DFT results

r2SCAN run on FeV2S4 (C2/m) finished: total spin moment per formula unit = 0.00 μB
r2SCAN run on tetragonal RbZr2N3 (I4/mmm) finished: total spin moment per formula unit = 0.00 μB
r2SCAN run on Ca2Ir2In (C2/c) finished: total spin moment per formula unit = 0.00 μB
SCAN+rVV10 run on tetragonal Fe4Pd4Pt5 (I4/m) (remark: another spin order may be lower) finished: total spin moment per formula unit = 16.46 μB
r2SCAN+rVV10 run on orthorhombic YSeBr (Pmmn) finished: total spin moment per formula unit = 0.00 μB
PBEsol run on tetragonal GdZn2Ge2 (I4/mmm) (remark: another spin order may be lower) finished: total spin moment per formula unit = 6.95 μB
r2SCAN run on orthorhombic SrTi2O5 (Cmcm) finished: total spin moment per formula unit = 0.00 μB
r2SCAN+rVV10 run on cubic Yb4Bi3 (I-43d) (remark: the magnetic order is undecided) finished: total spin moment per formula unit = 0.87 μB
BEEF-vdW run on rock-salt EuTe (Fm-3m) finished: total spin moment per formula unit = 7.0 μB
r2SCAN run on tetragonal MnCoGa (I-4m2) finished: total spin moment per formula unit = 0.00 μB
r2SCAN+rVV10 run on orthorhombic Cs2SnTe4 (Pnma) finished: total spin moment per formula unit = 0.00 μB
LAK run on tetragonal LiFeBr4 (I-4) (remark: other calculations of this phase find no net moment) finished: total spin moment per formula unit = 5.00 μB
r2SCAN run on ScRuSb (Pnma) finished: total spin moment per formula unit = 0.00 μB
r2SCAN run on Y3InTe6 (Cmc21) finished: total spin moment per formula unit = 0.00 μB
optB86b-vdW run on tetragonal ThNI (P4/nmm) finished: total spin moment per formula unit = 0.00 μB
r2SCAN+rVV10 run on LiCuIn2Te4 (I-4) finished: total spin moment per formula unit = 0.00 μB